Computed values

| Compound | observed | Theory | Remark | Result |
|---|---|---|---|---|
| Ir(111) coating on corundum-type Ga₂O₃(0001) | Ir on Ga2O3 (β): Schottky barrier for electrons 1.29 eV (n-type, e-beam evaporated contact, ideality factor 1.45, I-V) | r²SCAN+rVV10 with HSE06 band edges | - | φ_Bn 2.28 eV |
| Cmcm ZrSi2(010) on Pmc21 AlGaN2(100) [wurtzite (11-20)] | - | r²SCAN+rVV10 with HSE06 band edges | this method failed a lab check: a barrier's change between two metals on one substrate | φ_Bn 1.42 eV; φ_Bp 2.97 eV |
| AuAl₂/AlSb(001) stack | - | r²SCAN with HSE06 band edges | this method failed a lab check: a barrier's change between two contacts on one III–V crystal; this method failed a lab check: a barrier's change between two nitrides or other such compounds on Si or Ge | φ_Bn 0.93 eV; φ_Bp 0.64 eV |
| V2B3 on 3C-SiC(001) | - | r²SCAN with HSE06 band edges | this method failed its lab check | φ_Bn -0.32 eV; φ_Bp 2.55 eV |
| Ti₂CCl₂ contact to 1L PtTe₂ | - | r²SCAN+rVV10 with HSE06 band edges | this method failed a lab check: a barrier's change between two contacts, against spectra | φ_Bn 0.893 eV; φ_Bp -0.242 eV |
| Pd₅B₂/AlGaSb₂(001) stack | - | r²SCAN with HSE06 band edges | this method failed its lab check | φ_Bn 0.52 eV; φ_Bp 0.33 eV |
| ZrPd₃/4H-SiC(0001) stack | - | r²SCAN with HSE06 band edges | this method failed its lab check | φ_Bn 1.44 eV; φ_Bp 1.70 eV |
| Pnnm NiSb₂(110) on a Fd3̄m ZnGa₂O₄(110) substrate | - | r²SCAN+rVV10 with HSE06 band edges | this method failed a lab check: a barrier's change between two metals on one substrate | φ_Bn 0.920 eV; φ_Bp 3.50 eV |
| I4/mcm CuAl₂(211) on a F4̄3m GaP(110) substrate, fit 2 | - | r²SCAN+rVV10 with HSE06 band edges | this method failed a lab check: a barrier's change between two metals on one substrate | φ_Bn 1.30 eV; φ_Bp 0.908 eV |
| CoSn2 on β-Ga2O3(001) | - | r²SCAN with HSE06 band edges | this method failed its lab check | φ_Bn 0.53 eV; φ_Bp 3.65 eV |
| ScSn₂/InP(110) stack | - | r²SCAN with HSE06 band edges | this method failed its lab check | φ_Bn 0.06 eV; φ_Bp 1.28 eV |
| Zr on 4H-SiC(000-1) | - | r²SCAN with HSE06 band edges | this method failed its lab check | φ_Bn 0.90 eV; φ_Bp 2.23 eV |
| NbSi₂/SiGe(100) stack | - | r²SCAN with HSE06 band edges | - | φ_Bn 0.70 eV; φ_Bp 0.34 eV |
| TaSi2 on Si(001), with segregated Zn | - | r²SCAN with HSE06 band edges | this method failed its lab check | φ_Bn 0.52 eV; φ_Bp 0.60 eV |
| Pm3̄n Nb₃Pt(100) on a Fm3̄m CdF₂(110) substrate, fit 3 | - | r²SCAN+rVV10 with HSE06 band edges | this method failed a lab check: a barrier's change between two metals on one substrate | φ_Bn 0.186 eV; φ_Bp 5.04 eV |
| monolayer SnO on Sc(0001) | - | r²SCAN+rVV10 with HSE06 band edges | this method failed a lab check: a barrier's change between two contacts, against spectra | φ_Bn 1.63 eV; φ_Bp 2.36 eV |